First-principles data

When the silver gold fluoride Ag3AuF8 (space group C222, #21) is calculated with r²SCAN, the volume of the conventional unit cell (Z = 2) is 402.2 Å³ and the volume per atom is 16.76 Å³.

When Y3NbO7 (space group Cmcm) is calculated with MACE-MPA-0 (machine-learned potential), the conventional cell volume (44 atoms) is 594.9 Å³.

We ran PET-OMAD-S+D3(BJ) (machine-learned potential) on H2HfSe (space group R-3m, #166) and found that its cell volume (hexagonal axes, Z = 6) is 280.2 Å³ and its volume per atom is 11.68 Å³.

When TaP (space group P-6m2) is calculated with GGA-PBEsol, the unit cell volume (2 atoms) is 31.06 Å³ and the volume per atom is 15.53 Å³.

We ran DFT-LDA on C2SiZr (space group P6_3mc, #186) and found that its unit cell volume (Z = 2) is 103.3 Å³.

When BrCl3I2Pb3 (space group R3, #146) is calculated with DFT-LDA, the cell volume V (hexagonal axes, Z = 3) is 886.3 Å³ and the volume per atom is 32.83 Å³.

When Ge7Si (space group R3, #146) is calculated with Tersoff (force field), the unit cell volume (hexagonal axes) is 494.9 Å³ and the number of formula units Z is 3.

When the titanium molybdenum nitride TiMo3N4 (space group Pm-3m, #221) is calculated with r²SCAN, the conventional cell volume (8 atoms) is 81.04 Å³.

We ran rev-vdW-DF2 on the zirconium vanadium carbide Zr3VC4 (space group Pm-3m, #221) and found that its unit cell volume is 96.26 Å³ and its number of formula units Z is 1.

We ran HSE on the cobalt nickel silicide Co2NiSi6 (space group P-3m1, #164) and found that its unit cell volume (9 atoms) is 112.5 Å³.

We ran r²SCAN on the Ni-Cu-Al compound NiCuAl (space group Amm2, #38) and found that its volume of the unit cell (Z = 4) is 166.0 Å³ and its volume per atom is 13.84 Å³.

When palmierite-type Ba3O8V2 is calculated with BLYP, the unit-cell volume (hexagonal axes) is 663.4 Å³, the number of formula units Z is 3 and the volume per atom is 17.01 Å³.

When RhSbSi (space group P2_1, #4) is calculated with r²SCAN+rVV10, the volume of the conventional unit cell (Z = 16) is 927.4 Å³.

When Ca4Au4AsP3 (space group Fmm2) is calculated with HISS, the unit cell volume (48 atoms) is 1031 Å³.

When the V-Cr-Pt compound VCrPt6 (space group P-6m2, #187) is calculated with HISS (remark: doubtful: the cells may be in different spin or electronic states, so their differences needn't come from the stated change), the unit cell volume (Z = 1) is 120.7 Å³.

When LiAl7O2N6 (space group Pbam) is calculated with r²SCAN, the unit-cell volume (64 atoms) is 660.5 Å³.

When PdCuZn2 (space group Fm-3m) is calculated with GGA-PBEsol, the unit cell volume (Z = 4) is 210.0 Å³.

When BrCl2K3 (space group Immm, #71) is calculated with PBE+D3(BJ), the cell volume is 388.4 Å³ and the number of formula units Z is 2.

We ran PET-OMat-S (machine-learned potential) on BCa2O6V (space group R3, #146) and found that its volume of the unit cell (hexagonal axes, Z = 3) is 358.7 Å³.

When the Co-Cu compound Co2Cu (space group I4/mmm, #139) is calculated with EAM (force field), the unit cell volume is 68.16 Å³, the number of atoms in the cell is 6 and the volume per atom is 11.36 Å³.

We ran PET-MAD-S 1.6+D3(BJ) (machine-learned potential) on Cs4FHI2 (space group Cmmm, #65) and found that its cell volume (16 atoms) is 649.1 Å³ and its volume per atom is 40.57 Å³.

When Cd5HgSe4Te2 (space group P3m1) is calculated with r²SCAN, the cell volume (12 atoms) is 372.4 Å³ and the volume per atom is 31.03 Å³.

When CsSbSe2 (space group C2/c, #15) is calculated with optB86b-vdW, the unit cell volume (16 atoms) is 633.4 Å³ and the volume per atom is 39.59 Å³.

We ran HSE on the lutetium copper oxide LuCu2O4 (space group I4_1/a, #88) and found that its volume of the conventional unit cell (Z = 4) is 296.6 Å³.

We ran PET-OMat-S (machine-learned potential) on Bi2MnFeO6 (space group R3) and found that its cell volume (hexagonal axes, Z = 3) is 386.0 Å³.

When the gadolinium nickel boride GdNi2B2 (space group C2/c, #15) is calculated with PBE+U, the volume of the unit cell (20 atoms) is 247.8 Å³ and the volume per atom is 12.39 Å³.

When AlAs2Ga2P (space group I-4m2, #119) is calculated with GFN1-xTB (tight binding), the conventional cell volume is 272.0 Å³, the number of formula units Z is 2 and the volume per atom is 22.67 Å³.

We ran MACE-MPA-0 (machine-learned potential) on VTaC2 (space group P4/mmm) and found that its unit cell volume is 40.79 Å³, its number of formula units Z is 1 and its volume per atom is 10.20 Å³.

We ran SevenNet-0 (machine-learned potential) on the yttrium rhodium telluride YRhTe (space group F-43m, #216) and found that its unit-cell volume (12 atoms) is 280.9 Å³ and its volume per atom is 23.40 Å³.

We ran DFT-LDA on the hafnium chloride HfCl4 (space group P2/c, #13) and found that its conventional cell volume (Z = 2) is 246.1 Å³.

When BaAs2O6 (space group P-31m) is calculated with r²SCAN, the unit cell volume is 122.2 Å³ and the number of formula units Z is 1.

We ran r²SCAN on the copper cobalt oxide Cu2Co9O11 (space group P-1, #2) and found that its cell volume (22 atoms) is 210.8 Å³ and its volume per atom is 9.580 Å³.